First-principles data

rock-salt calcium selenide by hybrid DFT (HSE06) -> long-wavelength transverse optical (TO) phonon frequency 177 1/cm [experiment: zone-centre TO phonon 168 cm⁻¹]